Within r2SCAN+rVV10, Rb3Er3PuS8 (space group R-3m) is found to have a mean electron mass of 9.30 electron masses.

SrRu2As2 (space group I4/mmm) was studied in DFT-r2SCAN, where its quadrupole coupling size (Ru) equals 43.6 MHz, its highest NQR line (Ru) equals 13.1 MHz, its field gradient Vzz (As) equals 1.25 ×10²¹ V/m², its field gradient's asymmetry (As) equals 0.00, its quadrupole coupling size (As) equals 9.42 MHz and its highest NQR line (As) equals 4.71 MHz.

Ni3In2Bi (space group P-6m2) was studied in DFT (LDA) (remark: doubtful), where its density of states within about 0.2 eV of the Fermi level equals 0.437 states/eV per atom.

Within DFT-r2SCAN, Mo2Ir5Pd (space group Amm2) is found to have a field gradient Vzz (Pd) of 1.16 ×10²¹ V/m², a quadrupole coupling size (Pd) of 18.5 MHz and a highest NQR line (Pd) of 5.53 MHz.